1. Cs2RbAg3Sb2 (R-3m): r²SCAN+rVV10 volume 36 Å³ per atom
2. NbCuAg (P4/nmm, #129): DFT-r2SCAN volume 16 Å³ per atom